Simulation summary

r2SCAN+rVV10 run on amorphous Ge0.21As0.46Se0.33 (remark: a learned potential made the glass) finished: harmonic heat capacity (500 K) = 0.322 J/(g K), harmonic heat capacity (600 K) = 0.324 J/(g K)
r2SCAN+rVV10 run on amorphous Si-B-H (35 at.% B and 28 at.% H, balance Si, 2.081 g/cm3) (remark: a learned potential made the glass) finished: harmonic heat capacity (100 K) = 0.283 J/(g K), harmonic heat capacity (150 K) = 0.467 J/(g K), harmonic heat capacity (200 K) = 0.641 J/(g K), harmonic heat capacity (250 K) = 0.795 J/(g K), harmonic heat capacity (300 K) = 0.927 J/(g K), harmonic heat capacity (400 K) = 1.12 J/(g K)
r2SCAN+rVV10 run on amorphous Hf0.6Al0.2Zr0.14Si0.06O1.9 (remark: a learned potential made the glass) finished: harmonic heat capacity (500 K) = 0.403 J/(g K), harmonic heat capacity (600 K) = 0.418 J/(g K)
r2SCAN+rVV10 run on amorphous Al0.95La0.05O1.5 (remark: a learned potential made the glass) finished: harmonic heat capacity (100 K) = 0.208 J/(g K), harmonic heat capacity (150 K) = 0.366 J/(g K), harmonic heat capacity (200 K) = 0.507 J/(g K), harmonic heat capacity (250 K) = 0.624 J/(g K), harmonic heat capacity (300 K) = 0.717 J/(g K), harmonic heat capacity (400 K) = 0.844 J/(g K)
r2SCAN+rVV10 run on amorphous In0.12Ge0.17Te0.71 (remark: a learned potential made the glass) finished: harmonic heat capacity (500 K) = 0.212 J/(g K), harmonic heat capacity (600 K) = 0.212 J/(g K)
r2SCAN run on amorphous Fe0.56Ta0.16Si0.12B0.16 (remark: a learned potential made the glass) finished: harmonic heat capacity (500 K) = 0.361 J/(g K), harmonic heat capacity (600 K) = 0.367 J/(g K)
r2SCAN+rVV10 run on amorphous Zn0.4In0.28Hf0.18Ge0.14O1.46 (remark: a learned potential made the glass) finished: harmonic heat capacity (100 K) = 0.177 J/(g K), harmonic heat capacity (150 K) = 0.253 J/(g K), harmonic heat capacity (200 K) = 0.311 J/(g K), harmonic heat capacity (250 K) = 0.354 J/(g K), harmonic heat capacity (300 K) = 0.385 J/(g K), harmonic heat capacity (400 K) = 0.424 J/(g K)
r2SCAN+rVV10 run on amorphous As0.09Sb0.19Te0.65Se0.07 (remark: a learned potential made the glass) finished: harmonic heat capacity (500 K) = 0.209 J/(g K), harmonic heat capacity (600 K) = 0.209 J/(g K)
r2SCAN+rVV10 run on amorphous Al61Si25Ti14 oxide (remark: a learned potential made the glass) finished: harmonic heat capacity (100 K) = 0.233 J/(g K), harmonic heat capacity (150 K) = 0.397 J/(g K), harmonic heat capacity (200 K) = 0.540 J/(g K), harmonic heat capacity (250 K) = 0.656 J/(g K), harmonic heat capacity (300 K) = 0.750 J/(g K), harmonic heat capacity (400 K) = 0.882 J/(g K)
r2SCAN run on amorphous Ni0.6Hf0.31Ta0.09 (remark: a learned potential made the glass; some cells are partly ordered) finished: harmonic heat capacity (100 K) = 0.156 J/(g K), harmonic heat capacity (150 K) = 0.192 J/(g K), harmonic heat capacity (200 K) = 0.208 J/(g K), harmonic heat capacity (250 K) = 0.216 J/(g K), harmonic heat capacity (300 K) = 0.221 J/(g K), harmonic heat capacity (400 K) = 0.226 J/(g K)
r2SCAN+rVV10 run on amorphous Hf0.58Al0.25Ta0.17O1.96 (remark: a learned potential made the glass) finished: harmonic heat capacity (100 K) = 0.123 J/(g K), harmonic heat capacity (150 K) = 0.187 J/(g K), harmonic heat capacity (200 K) = 0.240 J/(g K), harmonic heat capacity (250 K) = 0.281 J/(g K), harmonic heat capacity (300 K) = 0.312 J/(g K), harmonic heat capacity (400 K) = 0.352 J/(g K)
r2SCAN run on amorphous Fe0.6Y0.08B0.32 (remark: a learned potential made the glass) finished: harmonic heat capacity (100 K) = 0.225 J/(g K), harmonic heat capacity (150 K) = 0.326 J/(g K), harmonic heat capacity (200 K) = 0.393 J/(g K), harmonic heat capacity (250 K) = 0.437 J/(g K), harmonic heat capacity (300 K) = 0.468 J/(g K), harmonic heat capacity (400 K) = 0.504 J/(g K)
r2SCAN+rVV10 run on amorphous SiBAlOxNy (Si:B:Al = 62:31:7, O:N = 38:62) (remark: a learned potential made the glass) finished: harmonic heat capacity (500 K) = 1.03 J/(g K), harmonic heat capacity (600 K) = 1.11 J/(g K)
r2SCAN run on amorphous Co0.77Ta0.12B0.11 (remark: a learned potential made the glass) finished: harmonic heat capacity (500 K) = 0.350 J/(g K), harmonic heat capacity (600 K) = 0.354 J/(g K)
r2SCAN+rVV10 run on amorphous Si88H12 at 2.167 g/cm³ (remark: a learned potential made the glass) finished: harmonic heat capacity (100 K) = 0.305 J/(g K), harmonic heat capacity (150 K) = 0.476 J/(g K), harmonic heat capacity (200 K) = 0.607 J/(g K), harmonic heat capacity (250 K) = 0.699 J/(g K), harmonic heat capacity (300 K) = 0.762 J/(g K), harmonic heat capacity (400 K) = 0.840 J/(g K)
r2SCAN run on amorphous Co0.7Ga0.05B0.25 (remark: a learned potential made the glass) finished: harmonic heat capacity (500 K) = 0.492 J/(g K), harmonic heat capacity (600 K) = 0.502 J/(g K)